formula & symmetry & case & method & result \\
\hline
Ir2HfMg & Fm-3m & - & DFT (r2SCAN) & energy above hull (E_hull) 0.0 meV/atom; cohesive energy E_c 6.49 eV atom⁻¹; N(E_F) 0.05 per eV per atom; band value of the electronic specific heat coefficient 0.48 mJ/(mol K²); mass per unit volume 15.25 g/cc; formation enthalpy with spin-orbit coupling -0.898 eV atom⁻¹ \\
AuPtSc2 & P4/mmm & - & DFT (r2SCAN) & energy above hull (E_hull) 10 meV/atom; cohesive energy E_c 5.37 eV atom⁻¹; N(E_F) 0.59 per eV per atom; band value of the electronic specific heat coefficient 5.60 mJ/(mol K²); mass per unit volume 10.79 g/cc; formation enthalpy with spin-orbit coupling -1.085 eV atom⁻¹ \\
In5AgHf4 & P4/mmm & - & DFT (r2SCAN) & energy above hull (E_hull) 23 meV/atom; cohesive energy E_c 4.24 eV atom⁻¹; N(E_F) 0.50 per eV per atom; band value of the electronic specific heat coefficient 11.7 mJ/(mol K²); mass per unit volume 11.02 g/cc; formation enthalpy with spin-orbit coupling -0.209 eV atom⁻¹ \\
CuTa2Se5 & Cmcm & - & r2SCAN+rVV10 & energy above hull (E_hull) 55 meV/atom; cohesive energy E_c 5.03 eV atom⁻¹; N(E_F) 0.47 per eV per atom; band value of the electronic specific heat coefficient 8.88 mJ/(mol K²); mass per unit volume 7.55 g/cc; formation enthalpy with spin-orbit coupling -0.737 eV atom⁻¹ \\
SnZnRu4Ta2 & P4/mmm & element: Sn & r2SCAN, harmonic, at constant volume & C_V(298 K) from r2SCAN harmonic phonons 187.2 J/(mol K) \\
MnAg2TlCl6 & P1 & - & r2SCAN+U+rVV10 & energy above hull (E_hull) 57 meV/atom; N(E_F) 0.19 per eV per atom; band value of the electronic specific heat coefficient 4.4 mJ/(mol K²); mass per unit volume 4.65 g/cc; formation enthalpy with spin-orbit coupling -0.960 eV atom⁻¹ \\
BiIn3Mg & P-1 & - & r2SCAN+rVV10 & energy above hull (E_hull) 90 meV/atom; cohesive energy E_c 2.48 eV atom⁻¹; N(E_F) 0.39 per eV per atom; band value of the electronic specific heat coefficient 4.60 mJ/(mol K²); mass per unit volume 7.31 g/cc; formation enthalpy with spin-orbit coupling -0.017 eV atom⁻¹ \\
In3RuFe2 & P4/mmm & - & PBEsol+DMFT & coefficient of the T-linear term in the electronic heat capacity 90.96 mJ/(mol K²) \\